r2SCAN with spin–orbit coupling predicts that CSi<sub>3</sub> [P-4m2] (remark: The undoped crystal's own electrons and holes change the coefficient by 10 μV/K or more up to 10²⁰ per cm³ at 300 K, up to 10²¹ at 600 K and up to 10²¹ at 900 K, and the second set's often at heavier doping and lower temperature too. Those values hang on the overlap, and on giving electrons and holes the same relaxation time. r2SCAN can close a real gap. HSE06 gives these bands no gap) has a n<sub>i</sub> at 300 K of 1.6e+20 cm^-3, a n<sub>i</sub> at 600 K of 2.2e+20 cm^-3 and a n<sub>i</sub> at 900 K of 3.2e+20 cm^-3.
r2SCAN with spin–orbit coupling gives F<sub>4</sub>KMoNaO<sub>2</sub> [P4/nmm] (remark: The holes are so heavy that they may hop rather than move in bands, which the calculation assumes) a n<sub>i</sub> at 900 K of 1.4e+16 cm^-3.
HSE06 with spin–orbit coupling predicts that Bi<sub>2</sub>O<sub>2</sub>Sr<sub>2</sub>Te<sub>3</sub> [C2/m] has a n<sub>i</sub> at 600 K of 1.8e+16 cm^-3 and a n<sub>i</sub> at 900 K of 6.5e+17 cm^-3.
r2SCAN with spin–orbit coupling predicts that MgIn2Se4 [R-3m] (remark: The undoped crystal's own electrons and holes change the coefficient by 10 μV/K or more up to 10¹⁹ per cm³ at 900 K, and the second set's often at heavier doping and lower temperature too. Those values, of which some even have their sign reversed, hang on the gap, and on giving electrons and holes the same relaxation time. r2SCAN usually makes a gap too narrow. HSE06 gives these bands a gap of 1.17 eV) has a n<sub>i</sub> at 600 K of 1.8e+16 cm^-3 and a n<sub>i</sub> at 900 K of 4.2e+17 cm^-3.
HSE06 with spin–orbit coupling predicts that Cu<sub>2</sub>HgS<sub>4</sub>Si [Pmn2<sub>1</sub>] has a n<sub>i</sub> at 900 K of 2.1e+15 cm^-3.
HSE06 with spin–orbit coupling gives the gold indium oxide AuInO<sub>2</sub> [R-3m] a n<sub>i</sub> at 600 K of 1.1e+16 cm^-3 and a n<sub>i</sub> at 900 K of 4.7e+17 cm^-3.
HSE06 with spin–orbit coupling gives GaAl4Sb5 [Imm2] a n<sub>i</sub> at 900 K of 1.3e+16 cm^-3.
HSE06 with spin–orbit coupling predicts that Sn4TeS3 [Pm] has a n<sub>i</sub> at 600 K of 9.1e+16 cm^-3 and a n<sub>i</sub> at 900 K of 1.4e+18 cm^-3.
r2SCAN with spin–orbit coupling gives the potassium strontium uranium oxide K<sub>4</sub>SrU<sub>3</sub>O<sub>12</sub> [Im-3m] a n<sub>i</sub> at 900 K of 2.1e+16 cm^-3.
r2SCAN with spin–orbit coupling predicts that SeTeZn<sub>2</sub> [I-42d] has a n<sub>i</sub> at 900 K of 7.4e+14 cm^-3.
r2SCAN with spin–orbit coupling gives Al<sub>2</sub>Cu<sub>2</sub>SSe<sub>3</sub> [C2] a n<sub>i</sub> at 900 K of 1.5e+15 cm^-3.
r2SCAN with spin–orbit coupling predicts that the barium phosphide BaP<sub>3</sub> [C2/m] (remark: The undoped crystal's own electrons and holes change the coefficient by 10 μV/K or more up to 10¹⁸ per cm³ at 600 K and up to 10¹⁹ at 900 K, and the second set's often at heavier doping and lower temperature too. Those values, of which some even have their sign reversed, hang on the gap, and on giving electrons and holes the same relaxation time. r2SCAN usually makes a gap too narrow. HSE06 gives these bands a gap of 1.16 eV) has a n<sub>i</sub> at 600 K of 6.3e+16 cm^-3 and a n<sub>i</sub> at 900 K of 1.6e+18 cm^-3.
r2SCAN with spin–orbit coupling gives the mercury zinc selenide HgZnSe<sub>2</sub> [Pna2<sub>1</sub>] (remark: The undoped crystal's own electrons and holes change the coefficient by 10 μV/K or more up to 10¹⁸ per cm³ at 600 K and up to 10¹⁹ at 900 K, and the second set's often at heavier doping and lower temperature too. Those values, of which some even have their sign reversed, hang on the gap, and on giving electrons and holes the same relaxation time. r2SCAN usually makes a gap too narrow. HSE06 gives these bands a gap of 0.97 eV) a n<sub>i</sub> at 300 K of 3.4e+14 cm^-3, a n<sub>i</sub> at 600 K of 1e+17 cm^-3 and a n<sub>i</sub> at 900 K of 9.1e+17 cm^-3.
HSE06 with spin–orbit coupling predicts that Al2SbAs [P-4m2] has a n<sub>i</sub> at 600 K of 2e+14 cm^-3 and a n<sub>i</sub> at 900 K of 1.9e+16 cm^-3.
r2SCAN with spin–orbit coupling gives cooperite (PtS) (remark: The undoped crystal's own electrons and holes change the coefficient by 10 μV/K or more up to 10¹⁸ per cm³ at 600 K and up to 10¹⁹ at 900 K, and the second set's often at heavier doping and lower temperature too. Those values, of which some even have their sign reversed, hang on the gap, and on giving electrons and holes the same relaxation time. r2SCAN usually makes a gap too narrow. HSE06 gives these bands a gap of 1.48 eV) a n<sub>i</sub> at 600 K of 1.3e+17 cm^-3 and a n<sub>i</sub> at 900 K of 2.8e+18 cm^-3.
r2SCAN with spin–orbit coupling gives the barium lanthanum zinc sulfide BaLa<sub>2</sub>ZnS<sub>5</sub> [I4/mcm] a n<sub>i</sub> at 900 K of 9.8e+14 cm^-3.
r2SCAN with spin–orbit coupling predicts that orthorhombic O<sub>4</sub>SnW (remark: The undoped crystal's own electrons and holes change the coefficient by 10 μV/K or more up to 10¹⁸ per cm³ at 900 K, and the second set's often at heavier doping and lower temperature too. Those values hang on the gap, and on giving electrons and holes the same relaxation time. r2SCAN usually makes a gap too narrow. HSE06 gives these bands a gap of 2.05 eV) has a n<sub>i</sub> at 900 K of 7.1e+16 cm^-3.
HSE06 predicts that TbAuSn intermetallic [P6<sub>3</sub>mc] has a n<sub>i</sub> at 300 K of 2.2e+20 cm^-3, a n<sub>i</sub> at 600 K of 2.5e+20 cm^-3 and a n<sub>i</sub> at 900 K of 2.8e+20 cm^-3.
r2SCAN with spin–orbit coupling predicts that the barium phosphide BaP<sub>2</sub> [P2<sub>1</sub>/c] (remark: The undoped crystal's own electrons and holes change the coefficient by 10 μV/K or more up to 10¹⁸ per cm³ at 600 K and up to 10¹⁹ at 900 K, and the second set's often at heavier doping and lower temperature too. Those values hang on the gap, and on giving electrons and holes the same relaxation time. r2SCAN usually makes a gap too narrow. HSE06 gives these bands a gap of 1.12 eV) has a n<sub>i</sub> at 600 K of 5.2e+16 cm^-3 and a n<sub>i</sub> at 900 K of 1.3e+18 cm^-3.
r2SCAN with spin–orbit coupling predicts that Cu2ZnGeSe2S2 [Pmn21] (remark: The undoped crystal's own electrons and holes change the coefficient by 10 μV/K or more up to 10¹⁸ per cm³ at 600 K and up to 10¹⁹ at 900 K, and the second set's often at heavier doping and lower temperature too. Those values, of which some even have their sign reversed, hang on the gap, and on giving electrons and holes the same relaxation time. r2SCAN usually makes a gap too narrow. HSE06 gives these bands a gap of 1.45 eV) has a n<sub>i</sub> at 600 K of 4.6e+16 cm^-3 and a n<sub>i</sub> at 900 K of 8.7e+17 cm^-3.
HSE06 with spin–orbit coupling predicts that BaCuSe<sub>2</sub>TeY [Cmcm] has a n<sub>i</sub> at 600 K of 9.8e+13 cm^-3 and a n<sub>i</sub> at 900 K of 1.4e+16 cm^-3.
r2SCAN with spin–orbit coupling predicts that Ba<sub>3</sub>N<sub>6</sub>Si<sub>2</sub>Sr<sub>2</sub> [C2/c] has a n<sub>i</sub> at 900 K of 6e+15 cm^-3.
HSE06 with spin–orbit coupling predicts that S<sub>6</sub>Sn<sub>2</sub>Te [P-31m] has a n<sub>i</sub> at 900 K of 4.4e+16 cm^-3.
r2SCAN with spin–orbit coupling predicts that OSSb<sub>2</sub>Se [C2/m] (remark: The undoped crystal's own electrons and holes change the coefficient by 10 μV/K or more up to 10¹⁸ per cm³ at 900 K, and the second set's often at heavier doping and lower temperature too. Those values hang on the gap, and on giving electrons and holes the same relaxation time. r2SCAN usually makes a gap too narrow. HSE06 gives these bands a gap of 1.57 eV) has a n<sub>i</sub> at 600 K of 1.2e+15 cm^-3 and a n<sub>i</sub> at 900 K of 1.2e+17 cm^-3.